Computed values

PtNi$_2$La (R$\bar{3}$m, rhombohedral) was studied in DFT-r2SCAN, where its unit-cell volume (hexagonal axes, 36 atoms) equals 598.0 Å³ and its volume per atom equals 16.61 Å³.
Within DFT-r2SCAN, Zn2HfGeO6 (P-1) is found to have a unit-cell volume of 234.6 Å³ and a number of formula units Z of 2.
PtSr$_8$P$_2$ (C2/m, monoclinic) was studied in DFT-r2SCAN, where its unit-cell volume (Z = 2) equals 881.3 Å³ and its volume per atom equals 40.06 Å³.
La2Ga2Te (R-3m) was studied in r2SCAN+rVV10, where its unit-cell volume (hexagonal axes, Z = 3) equals 415.2 Å³.
CsIO3 (R3m) was studied in revPBE+D3, where its unit-cell volume (hexagonal axes) equals 325.2 Å³ and its number of atoms in the cell equals 15.
WHg$_3$N$_4$ (I$\bar{4}$2m, tetragonal) was studied in DFT-PBEsol, where its unit-cell volume equals 253.5 Å³ and its number of atoms in the cell equals 16.
SmNaP$_2$S$_6$ (P2$_1$/c, monoclinic) was studied in MS2, where its unit-cell volume (Z = 4) equals 888.0 Å³ and its volume per atom equals 22.20 Å³.
Within DFT-r2SCAN, Ni$_{10}$NbY (Pmmm, orthorhombic) is found to have a unit-cell volume of 151.4 Å³, a number of formula units Z of 1 and a volume per atom of 12.62 Å³.
TiMo$_3$S$_7$Te (Pm, monoclinic) was studied in r2SCAN+D3(BJ), where its unit-cell volume (12 atoms) equals 227.8 Å³.
Pt$_3$Ta (P2$_1$/m, monoclinic) was studied in DFT-r2SCAN, where its unit-cell volume equals 249.3 Å³ and its number of atoms in the cell equals 16.
Within DFT-r2SCAN, Zn$_6$Au$_2$Ag (C2/m, monoclinic) is found to have a unit-cell volume (18 atoms) of 273.1 Å³ and a volume per atom of 15.17 Å³.
Fr3OsH7 (Fmm2) was studied in DFT-r2SCAN, where its unit-cell volume equals 830.3 Å³ and its number of atoms in the cell equals 44.